First-principles data

When trigonal RbMoSO6 (space group P312, no. 149) is calculated with r2SCAN-L, the conventional cell volume (9 atoms) is 132.3 Å³.
When TiIrBi (space group F-43m) is calculated with r²SCAN, the conventional cell volume (12 atoms) is 246.1 Å³.
When trigonal tantalum hafnium nitride (TaHf7N4) (space group P3m1, no. 156) is calculated with HSE06, the conventional cell volume is 182.4 Å³ and the number of atoms in the cell is 12.
We ran CHGNet 0.3.0 (machine-learned potential) on cotunnite-type strontium dihydride and found that its conventional cell volume (Z = 4) is 177.0 Å³.
We ran HSE06 on trigonal zirconium carbide (Zr6C) (space group P-31m, no. 162) and found that its conventional cell volume (7 atoms) is 148.4 Å³ and its volume per atom is 21.20 Å³.
We ran PET-OMat-S (machine-learned potential) on tetragonal ZrNbCN (space group I4_1md, no. 109) and found that its conventional cell volume is 190.2 Å³ and its number of formula units Z is 4.
When kyawthuite (bismuth antimonate) (space group C2/c, no. 15) is calculated with revPBE+D3, the conventional cell volume is 314.6 Å³, the number of atoms in the cell is 24 and the volume per atom is 13.11 Å³.
When CrCoAl2 (space group P4/mmm) is calculated with r²SCAN, the conventional cell volume (4 atoms) is 51.88 Å³ and the volume per atom is 12.97 Å³.
We ran r2SCAN+rVV10 on trigonal GdSiI (space group P-3m1, no. 164) and found that its conventional cell volume is 166.6 Å³ and its number of atoms in the cell is 6.
When tetragonal Mn3FeNi2 intermetallic (space group P4/mmm, no. 123) is calculated with r²SCAN, the conventional cell volume is 73.03 Å³ and the number of formula units Z is 1.
When tetragonal vanadium tin oxide (VSnO4) (space group I4_1md, no. 109) is calculated with GAM, the conventional cell volume is 275.8 Å³ and the number of atoms in the cell is 24.
We ran MACE-MPA-0 (machine-learned potential) on hexagonal zirconium indium boride (Zr2InB) (space group P6_3/mmc, no. 194) and found that its conventional cell volume is 154.3 Å³, its number of atoms in the cell is 8 and its volume per atom is 19.29 Å³.